DFT results

compound & space group & case & functional & remark & result \\
\hline
tetragonal Li4Co & I4/m, no. 87 & - & HSE06 hybrid DFT & - & lowest optical phonon at the zone centre (negative if imaginary) 126.0 cm⁻¹ \\
monoclinic WAlO4 & C2/m, no. 12 & - & PET-OMat-S+D3(BJ) (machine-learned potential) & doubtful & lowest optical phonon at the zone centre (negative if imaginary) 149.1 cm⁻¹ \\
tetragonal LaVO4 & I41/amd & +3% uniaxial strain along [001] & DFT (PBEsol) & - & lowest optical phonon at the zone centre (negative if imaginary) 86.63 cm⁻¹; mean lattice thermal conductivity at 300 K 6.188 W/(m K); lattice thermal conductivity across the c axis at 300 K 5.641 W/(m K); lattice thermal conductivity along the c axis at 300 K 7.282 W/(m K); mean lattice thermal conductivity at 300 K with a single isotope of each element 6.193 W/(m K) \\
rhombohedral Be2Zn5S4Se3 & R3m, no. 160 & - & r2SCAN meta-GGA & - & lowest optical phonon at the zone centre (negative if imaginary) 35.92 cm⁻¹; mean lattice thermal conductivity at 300 K 10.68 W/(m K); lattice thermal conductivity across the c axis at 300 K 12.33 W/(m K); lattice thermal conductivity along the c axis at 300 K 7.358 W/(m K); mean lattice thermal conductivity at 300 K with a single isotope of each element 11.13 W/(m K) \\
Hg4Se3Te & R3m & - & DFT-LDA & - & lowest optical phonon at the zone centre (negative if imaginary) 17.15 cm⁻¹ \\
trigonal Se & P3121 & +1.12% shear strain between [0001] and [1-100] & PET-MAD-S 1.6+D3(BJ) (machine-learned potential) & - & lowest optical phonon at the zone centre (negative if imaginary) 94.19 cm⁻¹ \\
orthorhombic In6AsSb5 & Pmm2, no. 25 & - & r2SCAN meta-GGA & - & lowest optical phonon at the zone centre (negative if imaginary) 33.59 cm⁻¹; mean lattice thermal conductivity at 300 K 10.97 W/(m K); mean lattice thermal conductivity at 300 K with a single isotope of each element 11.01 W/(m K) \\
tetragonal MgSc2SnN4 & I-42m, no. 121 & - & PET-OMat-S+D3(BJ) (machine-learned potential) & - & lowest optical phonon at the zone centre (negative if imaginary) 182.0 cm⁻¹ \\